First-principles data

C₁₆H₉MnO₆ (space group P1̄, triclinic)
functional: r²SCAN+rVV10
field gradient Vzz (Mn): 6.57 ×10²¹ V/m²
field gradient's asymmetry (Mn): 0.23
quadrupole coupling size (Mn): 52.4 MHz
highest NQR line (Mn): 15.6 MHz

Sr2CuO2Cl (space group R-3m)
functional: r2SCAN
field gradient Vzz (Cl): 0.67 ×10²¹ V/m²
field gradient's asymmetry (Cl): 0.00
quadrupole coupling size (Cl): 1.33 MHz
highest NQR line (Cl): 0.663 MHz

HgAg₂CeCl₈ (space group P2/m, monoclinic)
functional: r²SCAN+rVV10
field gradient Vzz (Ag): -0.31 ×10²¹ V/m²

Ni₆CoTa₂ (space group C2/m, monoclinic)
functional: r2SCAN
field gradient Vzz (Ta): 3.09 ×10²¹ V/m²
field gradient's asymmetry (Ta): 0.08
quadrupole coupling size (Ta): 237 MHz
highest NQR line (Ta): 50.8 MHz
field gradient Vzz (Co): -2.93 ×10²¹ V/m²
field gradient's asymmetry (Co): 0.74